## IrRhNi2 (Cm)
DFT-r2SCAN results
DOS(E_F) (with SOC): 1.31 per eV per atom
binding energy per atom relative to free atoms (SOC included): 5.18 eV per atom

## PuPaTh2Se4 (P2/m)
r2SCAN+rVV10 results
DOS(E_F) (with SOC): 0.79 per eV per atom

## Sn3RhCo2 (Cmmm)
DFT-r2SCAN results
DOS(E_F) (with SOC): 0.32 per eV per atom

## PtMnSr2O6 (I4/m)
r2SCAN+U results
DOS(E_F) (with SOC): 0.32 per eV per atom